We ran DFT-r2SCAN on hafnium iridium silicide (Hf2Ir3Si) in R-3m, no. 166 and found that its Im ε_inter at ħω = 3 eV is 14 and its Im ε_inter at ħω = 5 eV is 11.
We ran DFT-r2SCAN on yttrium hafnium zirconium nitride (Y3HfZr2N6) in C2/m, no. 12 and found that its Im ε_inter at ħω = 3 eV is 1.7 and its Im ε_inter at ħω = 5 eV is 3.6.
When the Ru-Zr-Al compound Ru2ZrAl in Fm-3m, no. 225 is calculated with DFT-r2SCAN, the Im ε_inter at ħω = 0.5 eV is 65, the Im ε_inter at ħω = 0.75 eV is 22, the Im ε_inter at ħω = 1 eV is 14, the Im ε_inter at ħω = 1.25 eV is 8.9, the Im ε_inter at ħω = 1.5 eV is 11 and the Im ε_inter at ħω = 2 eV is 21.
We ran DFT-r2SCAN on the Ni-Pt-Cu compound Ni2Pt3Cu in P4/mmm, no. 123 and found that its Im ε_inter at ħω = 0.5 eV is 95, its Im ε_inter at ħω = 0.75 eV is 58, its Im ε_inter at ħω = 1 eV is 46, its Im ε_inter at ħω = 1.25 eV is 36, its Im ε_inter at ħω = 1.5 eV is 29 and its Im ε_inter at ħω = 2 eV is 20.
When barium yttrium sulfide (Ba2YS3) in C2/m, no. 12 is calculated with r2SCAN+rVV10, the Im ε_inter at ħω = 3 eV is 0.36 and the Im ε_inter at ħω = 5 eV is 3.7.
When the Ca-Ni-Cu-Sn compound Ca2NiCuSn4 in Amm2, no. 38 is calculated with DFT-r2SCAN, the Im ε_inter at ħω = 0.5 eV is 44, the Im ε_inter at ħω = 0.75 eV is 31, the Im ε_inter at ħω = 1 eV is 18, the Im ε_inter at ħω = 1.25 eV is 18, the Im ε_inter at ħω = 1.5 eV is 16 and the Im ε_inter at ħω = 2 eV is 15.
When ordered Mg0.75Zn0.25Zr3 in P4/mmm, no. 123 is calculated with DFT-r2SCAN, the Im ε_inter at ħω = 3 eV is 18 and the Im ε_inter at ħω = 5 eV is 5.6.
We ran DFT-r2SCAN on calcium nickel indium arsenide (Ca2Ni4InAs3) in P-4m2, no. 115 and found that its Im ε_inter at ħω = 0.5 eV is 49, its Im ε_inter at ħω = 0.75 eV is 31, its Im ε_inter at ħω = 1 eV is 24, its Im ε_inter at ħω = 1.25 eV is 17, its Im ε_inter at ħω = 1.5 eV is 14 and its Im ε_inter at ħω = 2 eV is 11.
When the Sc-Ta-Rh compound Sc2TaRh9 in P4/mmm, no. 123 is calculated with DFT-r2SCAN, the Im ε_inter at ħω = 3 eV is 20 and the Im ε_inter at ħω = 5 eV is 9.0.
When scandium nickel boride (ScNiB2) in Pnma, no. 62 is calculated with DFT-r2SCAN, the Im ε_inter at ħω = 0.5 eV is 40, the Im ε_inter at ħω = 0.75 eV is 52, the Im ε_inter at ħω = 1 eV is 44, the Im ε_inter at ħω = 1.25 eV is 41, the Im ε_inter at ħω = 1.5 eV is 31 and the Im ε_inter at ħω = 2 eV is 18.
When FeNi4Pt in Cmmm is calculated with DFT-r2SCAN, the Im ε_inter at ħω = 0.5 eV is 70, the Im ε_inter at ħω = 0.75 eV is 46, the Im ε_inter at ħω = 1 eV is 41, the Im ε_inter at ħω = 1.25 eV is 39, the Im ε_inter at ħω = 1.5 eV is 35 and the Im ε_inter at ħω = 2 eV is 28.
When cerium platinum silicide (CePtSi2) in Cmcm, no. 63 is calculated with DFT-r2SCAN, the Im ε_inter at ħω = 0.5 eV is 78, the Im ε_inter at ħω = 0.75 eV is 48, the Im ε_inter at ħω = 1 eV is 31, the Im ε_inter at ħω = 1.25 eV is 24, the Im ε_inter at ħω = 1.5 eV is 18 and the Im ε_inter at ħω = 2 eV is 16.